NbMoIr$_{2}$Co$_{4}$ (space group #38) was studied in HSE06 hybrid DFT (remark: doubtful), where its unit-cell volume (16 atoms) equals 218.6 Å³.
LiAg8Ti4Cl24 (space group C2/m) was studied in r²SCAN+U+rVV10, where its unit-cell volume equals 1723 Å³ and its number of formula units Z equals 2.
Nb$_{5}$Sn$_{3}$ (space group #140) was studied in r2SCAN meta-GGA, where its unit-cell volume equals 618.2 Å³ and its number of formula units Z equals 4.
Ba$_{8}$Mn$_{8}$O$_{23}$ (space group #38) was studied in r²SCAN+U, where its unit-cell volume equals 1070 Å³, its number of formula units Z equals 2 and its volume per atom equals 13.72 Å³.
BeAl$_{3}$ZrO$_{3}$(BO$_{3}$)$_{3}$ (space group #155) was studied in r2SCAN meta-GGA, where its unit-cell volume (hexagonal axes) equals 535.2 Å³ and its number of formula units Z equals 3.
Ga$_{5}$Al$_{2}$As$_{4}$Sb$_{3}$ (space group #160) was studied in DFT-LDA, where its unit-cell volume (hexagonal axes, 42 atoms) equals 1037 Å³.
Ti$_{4}$C$_{3}$Si (space group #25) was studied in r2SCAN meta-GGA, where its unit-cell volume equals 99.06 Å³ and its number of atoms in the cell equals 8.
Within r²SCAN+rVV10, NbCoCu$_{4}$ (space group #216) (remark: doubtful: a missing or small moment may come from starting with too little spin, or none) is found to have a unit-cell volume of 291.3 Å³ and a number of formula units Z of 4.
Ge$_{2}$Si (space group #156) was studied in GFN1-xTB (tight binding), where its unit-cell volume equals 281.6 Å³ and its number of atoms in the cell equals 12.
Within DFT (PBEsol), MgCd$_{4}$Se$_{2}$Te$_{3}$ (space group #160) is found to have a unit-cell volume (hexagonal axes, 30 atoms) of 944.7 Å³.
CsCl-type CsI was studied in DFT (PBE), where its unit-cell volume (2 atoms) equals 95.30 Å³.
Within r2SCAN meta-GGA, SrPdSi (space group #194) is found to have a unit-cell volume of 141.7 Å³, a number of formula units Z of 2 and a volume per atom of 23.62 Å³.
Within SevenNet-0 (machine-learned potential), SrO$_{4}$ (space group #10) (remark: doubtful: it relaxed to a cell whose proportions differ from the given one's by over 8%) is found to have a unit-cell volume (Z = 1) of 83.40 Å³ and a volume per atom of 16.68 Å³.
LiMnPtSn (space group F-43m) was studied in r2SCAN meta-GGA, where its unit-cell volume equals 255.4 Å³ and its number of formula units Z equals 4.
CaAuCuGe$_{2}$ (space group #119) was studied in r2SCAN meta-GGA, where its unit-cell volume equals 188.6 Å³ and its number of atoms in the cell equals 10.
Within r²SCAN+rVV10, K4BaS3 (space group P63/mmc) is found to have a unit-cell volume of 518.7 Å³ and a number of formula units Z of 2.
Within r2SCAN meta-GGA, Ta$_{3}$V$_{3}$Sb$_{2}$ (space group #155) is found to have a unit-cell volume (hexagonal axes) of 398.9 Å³ and a number of atoms in the cell of 24.
Within r2SCAN meta-GGA, WNi (space group I41/amd) is found to have a unit-cell volume of 106.6 Å³ and a number of formula units Z of 4.
Within r2SCAN meta-GGA, RhGa (space group P213) is found to have a unit-cell volume of 112.3 Å³, a number of formula units Z of 4 and a volume per atom of 14.04 Å³.
Within PBEsol+D3(BJ), NaAlSi (space group #129) is found to have a unit-cell volume (6 atoms) of 117.4 Å³.
Within MACE-MPA-0 (machine-learned potential), Ba$_{2}$MgN$_{6}$Ge$_{6}$O$_{6}$ (space group #148) is found to have a unit-cell volume (hexagonal axes) of 981.9 Å³ and a number of atoms in the cell of 63.
La3Sb2Te (space group Immm) was studied in r²SCAN+rVV10, where its unit-cell volume equals 413.2 Å³, its number of formula units Z equals 2 and its volume per atom equals 34.43 Å³.
Within PET-MAD-S 1.6 (machine-learned potential), In$_{2}$AlPSb$_{2}$ (space group #12) is found to have a unit-cell volume of 622.0 Å³, a number of atoms in the cell of 24 and a volume per atom of 25.92 Å³.
Within PET-MAD-S 1.6+D3(BJ) (machine-learned potential), Cd$_{2}$SeS (space group #31) is found to have a unit-cell volume (8 atoms) of 212.6 Å³ and a volume per atom of 26.58 Å³.
CsAuHg (space group #216) was studied in DFT (PBE), where its unit-cell volume (12 atoms) equals 529.4 Å³.
Within r2SCAN meta-GGA, Hg$_{4}$Ag$_{5}$ (space group #139) is found to have a unit-cell volume (18 atoms) of 352.3 Å³ and a volume per atom of 19.57 Å³.
Within DFT (PBE), PdPo2 (space group P-3m1) is found to have a unit-cell volume (3 atoms) of 84.36 Å³ and a volume per atom of 28.12 Å³.
Within r2SCAN meta-GGA, LiLaPd$_{2}$ (space group #59) is found to have a unit-cell volume of 162.0 Å³, a number of formula units Z of 2 and a volume per atom of 20.25 Å³.
Cd$_{2}$Zn$_{4}$S$_{3}$Se$_{3}$ (space group #156) was studied in HSE12s, where its unit-cell volume equals 279.4 Å³ and its number of formula units Z equals 1.
Within r2SCAN meta-GGA, InAlPSb (space group #25) is found to have a unit-cell volume of 217.1 Å³ and a number of formula units Z of 2.
Within r2SCAN meta-GGA, V$_{3}$S$_{5}$ (space group #12) is found to have a unit-cell volume (Z = 4) of 657.6 Å³ and a volume per atom of 20.55 Å³.
TiCu2Al (space group P4/mmm) was studied in r2SCAN meta-GGA, where its unit-cell volume (4 atoms) equals 54.66 Å³.